Simulation summary

PBEsol+SOC predicts that Fe2 Mn1 Pd3 (P4/mmm) (remark: not the ground state) has a total magnetic moment of 10.64 μB per formula unit.